Simulation summary

formula & symmetry & method & result \\
\hline
hexagonal KO2Tm & No. 194 & DFT-HSE06 & unit cell volume 123.2 Å³; number of formula units Z 2; volume per atom 15.40 Å³ \\
tetragonal HfNb2O10W & No. 99 & r²SCAN+rVV10 & unit cell volume (Z = 1) 199.4 Å³ \\
tetragonal H2Pd3Sc & No. 139 & DFT-r2SCAN & unit cell volume (Z = 2) 136.9 Å³; volume per atom 11.41 Å³ \\
monoclinic GeO6SiSn & No. 3 & MACE-MPA-0 (machine-learned potential) & unit cell volume 158.4 Å³; number of formula units Z 1 \\
monoclinic As4CsSr4Y & No. 11 & DFT-r2SCAN & unit cell volume 732.4 Å³; number of atoms in the cell 20; volume per atom 36.62 Å³ \\
monoclinic O8Si2V3 & No. 7 & r²SCAN+U & unit cell volume 263.1 Å³; number of atoms in the cell 26 \\
hexagonal CNa & No. 189 & DFT-r2SCAN & unit cell volume (12 atoms) 194.7 Å³; volume per atom 16.23 Å³ \\
trigonal Cr2GeTe3 & No. 147 & r²SCAN+rVV10 & unit cell volume 1794 Å³; number of formula units Z 12 \\
Ca2Ir2In & Immm & DFT-PBEsol & unit cell volume (10 atoms) 215.3 Å³ \\
HfMoCN & P3m1 & SevenNet-l3i5 (machine-learned potential) & unit cell volume (Z = 1) 45.17 Å³ \\
Ba3Sn2P4 & P21/c & r²SCAN+rVV10 & unit cell volume 1110 Å³; number of formula units Z 4 \\
trigonal Pd2Pt & No. 164 & DFT-r2SCAN & unit cell volume 45.18 Å³; number of formula units Z 1; volume per atom 15.06 Å³ \\
tetragonal As2Rh2Sr & No. 139 & rev-vdW-DF2 & unit cell volume (10 atoms) 200.2 Å³ \\
Cs2Ba(CO3)2 & R-3m & r²SCAN+rVV10 & unit cell volume (hexagonal axes, 33 atoms) 592.7 Å³ \\
hexagonal AsCuHg & No. 186 & DFT-r2SCAN & unit cell volume 129.6 Å³; number of atoms in the cell 6 \\
C3Si2Ti5 MAX phase & - & DFT-PBEsol & unit cell volume (hexagonal axes, 30 atoms) 362.7 Å³ \\
AuSe & C2/m & r²SCAN+rVV10 & unit cell volume 187.4 Å³; number of formula units Z 4 \\
tetragonal C2HfTa & No. 123 & DFT-r2SCAN & unit cell volume (4 atoms) 46.84 Å³ \\
rhombohedral ordered Ba0.8Ca0.2Te & No. 166 & DFT-r2SCAN & unit cell volume (hexagonal axes) 1247 Å³; number of atoms in the cell 30 \\
monoclinic BiInS & No. 12 & vdW-DF3-opt2 & unit cell volume 352.4 Å³; number of atoms in the cell 12 \\
tetragonal Ca2FeO4 & No. 139 & DFT-r2SCAN & unit cell volume 163.2 Å³; number of atoms in the cell 14; volume per atom 11.66 Å³ \\
monoclinic Cl6H4O6S3 & No. 5 & r²SCAN+D4 & unit cell volume 637.6 Å³; number of formula units Z 2; volume per atom 16.78 Å³ \\
rhombohedral F6HgNi & No. 148 & DFT-PBEsol & unit cell volume (hexagonal axes) 304.4 Å³; number of atoms in the cell 24; volume per atom 12.68 Å³ \\
tetragonal GaHf2 & No. 140 & SevenNet-l3i5 (machine-learned potential) & unit cell volume (12 atoms) 238.5 Å³ \\